Calculated properties

At the G₀W₀@r²SCAN level, Li3AuTl2 (P3m1, No. 156) shows a lifetime of electrons at 2 eV by G0W0 of 7.1 fs, an inelastic mean free path of electrons at 2 eV by G0W0 of 6.2 nm, an inelastic mean free path of electrons at 5 eV by G0W0 of 1.5 nm, a lifetime of holes at 2 eV by G0W0 of 5.2 fs and an inelastic mean free path of holes at 2 eV by G0W0 of 3.22 nm.
According to G₀W₀@r²SCAN, ScPt5Al2 (I4/mmm, No. 139) has a lifetime of electrons at 2 eV by G0W0 of 17.0 fs, an inelastic mean free path of electrons at 2 eV by G0W0 of 4.4 nm, an inelastic mean free path of electrons at 5 eV by G0W0 of 1.6 nm, a lifetime of holes at 2 eV by G0W0 of 12.0 fs and an inelastic mean free path of holes at 2 eV by G0W0 of 3.7 nm.
According to G₀W₀@r²SCAN, HfTa4Ru (P4mm, No. 99) (start: r²SCAN) has a lifetime of electrons at 2 eV by G0W0 of 8.5 fs, an inelastic mean free path of electrons at 2 eV by G0W0 of 2.6 nm, a lifetime of holes at 2 eV by G0W0 of 4.3 fs, an inelastic mean free path of holes at 2 eV by G0W0 of 1.1 nm and an inelastic mean free path of electrons at 5 eV by G0W0 of 0.6 nm.
At the G₀W₀@r²SCAN level, Ag5CdSi (P4/mmm) (start: r²SCAN) shows a lifetime of electrons at 2 eV by G0W0 of 13.0 fs, an inelastic mean free path of electrons at 2 eV by G0W0 of 13.3 nm, a lifetime of holes at 2 eV by G0W0 of 8.9 fs, an inelastic mean free path of holes at 2 eV by G0W0 of 7.3 nm and an inelastic mean free path of electrons at 5 eV by G0W0 of 3.2 nm.
At the G₀W₀@r²SCAN level, A15 Mo3Ge (Pm-3n, No. 223) shows a lifetime of electrons at 2 eV by G0W0 of 9.3 fs, an inelastic mean free path of electrons at 2 eV by G0W0 of 3.14 nm, an inelastic mean free path of electrons at 5 eV by G0W0 of 0.8 nm, a lifetime of holes at 2 eV by G0W0 of 15.3 fs and an inelastic mean free path of holes at 2 eV by G0W0 of 4.3 nm.